crystal & symmetry & system & functional & lattice thermal conductivity (kL) [W/(m·K)] & isotopically pure lattice thermal conductivity [W/(m·K)] & lattice contribution to the thermal conductivity with 100 nm grains [W/(m·K)] & phonon thermal diffusivity [mm²/s] & volumetric heat capacity at constant volume [MJ/(m³ K)] & heat-capacity-weighted relative anharmonic linewidth (% of phonon frequency) \\
\hline
Sr2GdSbO6 & P21/c & at 600 K & r2SCAN meta-GGA & 1.8 & 1.8 & 1.6 & 0.66 & 2.73 & 6.1 \\
Cu₂HfTe₃ & C2/m & evaluated at temperature T = 300 K & r2SCAN meta-GGA & 2.4 & 2.4 & 1.5 & 1.5 & 1.60 & 2.3 \\
SrIr₂P₂ & P3₂21 & evaluated at temperature T = 300 K & r2SCAN meta-GGA & 6.7 & 6.8 & 3.9 & 3.4 & 1.98 & 0.76 \\